Computed values

| compound | space group | case | functional | result |
|---|---|---|---|---|
| chalcopyrite AgAlS2 | I-42d | - | r2SCAN, harmonic | softest optical mode frequency at the Γ point (r2SCAN, negative for an unstable mode) 37 cm⁻¹; highest optical phonon frequency at the Gamma point calculated with r2SCAN without LO/TO splitting 441 cm⁻¹; lowest r2SCAN phonon frequency at zone-boundary points q = G/2 (negative if imaginary) 35 cm⁻¹; frequency of the most unstable phonon mode from r2SCAN (negative, or 0 if all modes are stable) 0 cm⁻¹; r²SCAN maximum phonon frequency ω_max 492 cm⁻¹; average phonon frequency (r2SCAN) 230 cm⁻¹ |
| rubidium thallium sulfide RbTlS | R3m | neutral interstitial hydrogen atom (H_{i}), 36-site supercell | r2SCAN+D3(BJ) | net μ_spin per cell 1 μ_B; maximum local spin moment 0.126 μ_B |
| thallium uranium selenide Tl8USe6 | R-3 | - | r2SCAN+rVV10 | mean atomic volume 32 A^3/atom |
| lanthanum nickel silicide La3Ni3Si7 | Amm2 | - | r2SCAN meta-GGA | E_f -0.8 eV atom⁻¹ |
| CdAlAsTe | Pmm2 | temperature: 300 | Boltzmann equation in PET-MAD, on a structure that the potential relaxed and DFT didn't | orientationally averaged κ_ph at T = 300 K from the BTE with MLIP force constants 8.92 W m-1 K-1; lattice thermal conductivity along the most conductive direction at 300 K from the Boltzmann transport equation with a machine-learned potential 10.47 W m-1 K-1; min. principal κ_L (300 K, BTE, MLIP) 6.65 W m-1 K-1; max/min LTC anisotropy at 300 K (MLIP-BTE) 1.57; directionally averaged lattice thermal conductivity κ_L of the isotopically pure crystal at 300 K from the phonon BTE with an ML potential 9.08 W m-1 K-1; average phonon linewidth as a percentage of frequency at 300 K from a BTE calculation with a machine learning potential (MLP) 1.19 % |
| ordered Sn0.25Ge0.75S | Pm | n-type carriers | HSE06 + spin-orbit coupling | maximum S²σ/τ at 600 K for abs(S) ≥ 100 μV/K 26 ×10¹⁰ W/(m K² s) |
| La-Pd-Ga compound La3Pd4Ga2 | C2/m | - | r2SCAN meta-GGA | 4s orbital population per Ga atom (occupied states) 1.2; band center ε_4s − E_F of occupied Ga states -6.42 eV; 4p orbital population per Ga atom (occupied states) 2.0; band center ε_4p − E_F of occupied Ga states -2.36 eV |
| LiGeBO4 | I-4 | n-type carriers | r2SCAN + spin-orbit coupling | peak relaxation-time-normalized power factor at 300 K 3.1 ×10¹⁰ W/(m K² s); peak relaxation-time-normalized power factor at 600 K 8.6 ×10¹⁰ W/(m K² s); peak relaxation-time-normalized power factor at 900 K 15 ×10¹⁰ W/(m K² s) |
| La2Rh2Ir3B4 | Fmmm | - | r2SCAN meta-GGA | E_f -0.8 eV atom⁻¹ |
| trigonal Sb2Te(0001)/aragonite-type LaBO3(011) interface | - | - | r2SCAN+rVV10 | minimum atom–atom distance between film and substrate 3.07 angstrom; interface dipole Δ 0.46 eV |
| yttrium manganese cobalt boride YMnCoB2 | I-4m2 | - | r2SCAN meta-GGA | ħω_p 3.96 eV; rms Fermi velocity ⟨v_F²⟩^(1/2) 4.59 ×10⁵ m/s; interconnect figure of merit ρλ 15.2 ×10⁻¹⁶ Ω m²; charge-current spin polarization P_j 36 % |
| Sr-Ir-Ga compound Sr2IrGa | R3m | - | r2SCAN meta-GGA | average interband ε_2 from 800 to 2500 nm 25.8; spectrally averaged (700–1350 nm) volume-normalised absorption of a small nanosphere in water 13.4 μm² per μm³; spectrally averaged (400–700 nm) volume-normalised absorption of a small nanosphere in water 24.9 μm² per μm³ |
| wurtzite-derived zinc silicon nitride | - | - | r2SCAN meta-GGA | mean atomic volume 10 A^3/atom |
| C10H6N2O4S2 | P21/c | - | r2SCAN+rVV10 | mean Bader effective charge Q_B of C 0.62 e; mean Bader effective charge Q_B of H 0.07 e; mean Bader effective charge Q_B of O -1.20 e; mean Bader effective charge Q_B of N -1.30 e; mean Bader effective charge Q_B of S 0.36 e |
| indium gallium sulfide In2GaS4 | Fd-3m | spin-orbit: if heavy | linear response in r2SCAN | λ_ep 0.73 |
| hafnium manganese phosphide Hf2Mn3P | P63/mmc | - | a learned potential, on a structure that the potential relaxed and DFT didn't | MLIP-relaxed volume (no DFT relaxation) 14.20 A^3/atom; ΔE_f with both energy and relaxation from an ML potential instead of DFT -0.520 eV atom⁻¹; ΔE_MLIP vs. competing phases (MLIP-relaxed, not DFT-relaxed) 122 meV atom⁻¹ |